First-principles data

r²SCAN gives Ti2O (Cmcm) an unscreened Drude plasma frequency ħω_p of 3.11 eV, a lowest principal unscreened plasma frequency of 2.12 eV, a lowest plasmon energy of 15.22 eV, a quasi-static Q_LSPR (−ε1/ε2) at 633 nm of 0.02, a total solar absorptance of an opaque surface of 43 % and a visible light transmission (VLT) through a 10 nm film of 23 %.
r²SCAN gives BiScMoO6 (bismuth scandium molybdenum oxide) (No. 163) an elastic stiffness constant C11 of 270 GPa, an elastic stiffness constant C12 of 126 GPa, an elastic stiffness constant C13 of 93.8 GPa, an elastic stiffness constant C33 of 153 GPa, an elastic stiffness constant C44 of 71.3 GPa and an elastic stiffness constant C15 of 19.0 GPa.
r2SCAN + spin-orbit coupling predicts that C8H18O4S4 (C2/c) has a valence-band spin splitting Δv of 0.00 meV, a linear-in-k valence-band spin-splitting parameter of 0.00 eV Å, a conduction-band spin splitting Δc of 0.00 meV and a spin-splitting coefficient α for conduction electrons of 0.00 eV Å.
r²SCAN predicts that La2Ru2B2C (C2/m) has an elastic stiffness constant C44 of 29.6 GPa, an elastic stiffness constant C55 of 51.3 GPa, an elastic stiffness constant C66 of 52.7 GPa, an elastic stiffness constant C15 of 7.1 GPa, an elastic stiffness constant C25 of 10.3 GPa and an elastic stiffness constant C35 of -6.6 GPa.
WC gives the (001) surface plane of LaCo4B4 (lanthanum cobalt boride) (No. 86) (slab thickness = 3.8 Å) a D(E) averaged from about 0.2 eV below to about 0.2 eV above EF of 0.730 states/eV per atom.
DD-RSH-CAM predicts that lithium substituting for calcium in tuite (Ca3(PO4)2) (direct coordinates 0 0 0.2, Wyckoff symbol 6c) (remark: further charges may be stable) has a (0/-1) defect level above the top of the valence band of 1.91 eV and a (0/-1) defect level below the bottom of the conduction band of 7.64 eV.
HSE gives non-crystalline La0.52Si0.48O1.02N0.48 (remark: a learned potential made the glass) a calculated electronic band gap taking tail states into account of 4.082 eV.
r2SCAN+U predicts that VPO4·2H2O (P21/c) has a calculated E_gap of 1.4 eV.
r²SCAN gives CaTe2O5 (No. 60) (at T = 300 K) a lattice thermal conductivity κL in the a direction of 1.6 W m⁻¹ K⁻¹, a κ_lat (b axis) of 0.94 W m⁻¹ K⁻¹ and a κ_lat (c axis) of 1.4 W m⁻¹ K⁻¹.
HSE gives Zr3Pd4Sb4 (zirconium palladium antimonide) (No. 6) a calculated E_gap of 0.0 eV.
r²SCAN predicts that CaRh4Si2 (calcium rhodium silicide) (No. 136) has a principal component of the electric field gradient at the silicon site of 2.55 ×10²¹ V/m² and a Si-site field-gradient asymmetry parameter of 0.37.
HSE gives NaAlSeS (No. 24) a calculated minimum direct band gap of 4.17 eV and a calculated fundamental gap including spin–orbit effects of 4.13 eV.
r²SCAN gives YCoGe (yttrium cobalt germanide) (No. 129) a ⟨V_Bader⟩(Y) of 16.5 Å³, a ⟨V_Bader⟩(Co) of 14.1 Å³ and a ⟨V_Bader⟩(Ge) of 25.1 Å³.
N12-SX gives HfFeNiSi2 (hafnium iron nickel silicide) (No. 119) a D(E) averaged from about 0.2 eV below to about 0.2 eV above EF of 0.265 states/eV per atom.
PBEsol+U predicts that PdAs2O6 (No. 162) has an ε_inf of 5.82, a vibrational part of the static dielectric constant of 5.74, a n of 2.41, a Δn of 0.033, an optical reflectivity at photon energies below Eg of 0.171 and an electronic polarizability volume of 14.0 Å³ per formula unit.
r2SCAN+rVV10 gives non-crystalline Ge20Te50Se25S5 (remark: a learned potential made the glass; its conductivities tend to be high) a Cahill-Watson-Pohl minimum thermal conductivity at T = 300 K of 0.25 W m⁻¹ K⁻¹, a high-T Cahill-Watson-Pohl minimum thermal conductivity of 0.25 W m⁻¹ K⁻¹, a longitudinal sound velocity of 2.22 km s⁻¹ and a transverse sound velocity of 1.22 km s⁻¹.